Calculations on LiAcPt2Sn2 (P-3m1) with r²SCAN yield an E_form of -0.92 eV atom⁻¹. Calculations on K2Pb2O3 (I2_13) with r²SCAN+rVV10 yield an E_form of -1.45 eV atom⁻¹. Calculations on Pt2CdCu (P4mm) with rev-vdW-DF2 yield an E_form of -0.09 eV atom⁻¹. With PET-OMAD-S+D3(BJ) (machine-learned potential), we obtain for kesterite-type Li2CuPS4 an E_form of -0.83 eV atom⁻¹.